First-principles data

Within PET-OMAD-S (machine-learned potential), rhombohedral barium metatitanate is found to have a unit-cell volume (hexagonal axes) of 191.7 Å³, a number of formula units Z of 3 and a volume per atom of 12.78 Å³.